First-principles data

rhombohedral KLuO2 [R-3m] was studied in MS-PBEl, where its unit cell volume (hexagonal axes) equals 188.4 Å³ and its number of formula units Z equals 3. Within HSE06+D3, tetragonal lutetium oxyiodide [P4/nmm] is found to have a unit cell volume (Z = 2) of 130.1 Å³. Within r2SCAN, Ba2TaSbO6 [R3] is found to have a volume of the unit cell (hexagonal axes, Z = 3) of 485.4 Å³. Within PET-MAD-S 1.6 (machine-learned potential), antifluorite Rb2Te [Fm-3m] is found to have a unit cell volume of 618.6 Å³ and a number of atoms in the cell of 12. Within r²SCAN+rVV10, tetragonal Ga2SbBi [I-42d] is found to have a unit-cell volume (16 atoms) of 478.6 Å³ and a volume per atom of 29.91 Å³. Within r2SCAN, AgMnIn4S8 [R3m] is found to have a unit cell volume (hexagonal axes, 42 atoms) of 932.8 Å³. tetragonal LuRhAu2 [P4/mmm] was studied in r2SCAN, where its volume of the unit cell (4 atoms) equals 69.89 Å³. Within LDA, rhombohedral Ta2Si3C3Sn2 [R3m] is found to have a unit cell volume (hexagonal axes) of 445.5 Å³ and a number of formula units Z of 3. Within PBE, orthorhombic ReCo [Pmma] is found to have a unit cell volume (Z = 2) of 50.16 Å³. Within rev-vdW-DF2, triclinic tantalum pentoxide [P-1] (remark: doubtful: a label or description may not fit the structure that was computed) is found to have a conventional cell volume of 95.29 Å³, a number of atoms in the cell of 7 and a volume per atom of 13.61 Å³. tetragonal V2Fe3Al [P4/mmm] was studied in r2SCAN, where its unit cell volume (6 atoms) equals 69.79 Å³. rhombohedral SnSi6C2Ge5 [R3m] was studied in r2SCAN, where its unit-cell volume (hexagonal axes) equals 794.4 Å³, its number of formula units Z equals 3 and its volume per atom equals 18.91 Å³. Within r2SCAN, Hf4Co4Si7 [I4/mmm] is found to have a cell volume V (Z = 4) of 816.6 Å³ and a volume per atom of 13.61 Å³. Within r2SCAN, tetragonal SrCuZnGa2 [I-4m2] is found to have a cell volume V of 195.3 Å³ and a number of atoms in the cell of 10. MnB2 [P6/mmm] was studied in SOGGA11, where its conventional cell volume (3 atoms) equals 24.53 Å³ and its volume per atom equals 8.176 Å³. Within PET-OMat-S (machine-learned potential), BaCaVO4 [I4mm] is found to have a cell volume V (14 atoms) of 202.7 Å³. orthorhombic W2ReSi6 [Immm] was studied in PBEsol, where its volume of the conventional unit cell equals 238.1 Å³ and its number of atoms in the cell equals 18. trigonal Na2La2Th5 [P-3m1] was studied in r²SCAN+rVV10, where its volume of the unit cell (Z = 2) equals 595.8 Å³ and its volume per atom equals 33.10 Å³. Within r2SCAN, Hf2NiB2 [Cmmm] is found to have a unit cell volume (10 atoms) of 123.3 Å³. Within r2SCAN, tetragonal MnAgGa2 [P4/mmm] is found to have a unit cell volume of 61.72 Å³ and a number of atoms in the cell of 4. cubic AuGa3 [Pm-3n] was studied in PBEsol, where its unit cell volume equals 140.7 Å³ and its number of formula units Z equals 2. Within r2SCAN, orthorhombic HfZr3O8 [Amm2] is found to have a volume of the conventional unit cell of 269.9 Å³, a number of atoms in the cell of 24 and a volume per atom of 11.25 Å³. Within HSE06, MnSe [P63mc] is found to have a unit cell volume (Z = 2) of 103.5 Å³. Within r2SCAN, orthorhombic AgBiCuO4 [Imma] is found to have a cell volume V (28 atoms) of 382.5 Å³. Within LDA, hexagonal ZrTiN2 [P-6m2] is found to have a cell volume of 41.35 Å³, a number of formula units Z of 1 and a volume per atom of 10.34 Å³. triclinic Zr7P4O8 [P-1] was studied in PBEsol, where its unit cell volume equals 299.5 Å³, its number of atoms in the cell equals 19 and its volume per atom equals 15.76 Å³. cubic LiLuNiSn [F-43m] was studied in SevenNet-l3i5 (machine-learned potential), where its volume of the conventional unit cell (16 atoms) equals 268.2 Å³ and its volume per atom equals 16.76 Å³. Within PBEsol, tetragonal Cd2SnGeAs4 [I-4] is found to have a unit cell volume of 422.9 Å³, a number of atoms in the cell of 16 and a volume per atom of 26.43 Å³. Within HSE06, orthorhombic CsRbLi4Sb2 [Pmm2] is found to have a unit-cell volume of 246.2 Å³, a number of formula units Z of 1 and a volume per atom of 30.77 Å³. rhombohedral AsAlNSb [R3m] was studied in PBE, where its unit-cell volume (hexagonal axes) equals 252.1 Å³, its number of formula units Z equals 3 and its volume per atom equals 21.01 Å³. trigonal Mg2PtZn6 [P-3m1] was studied in r2SCAN, where its cell volume V equals 145.1 Å³ and its number of atoms in the cell equals 9. Within r2SCAN, orthorhombic Mn3Cu3GeAs2 [Pmmn] is found to have a unit cell volume (18 atoms) of 266.6 Å³.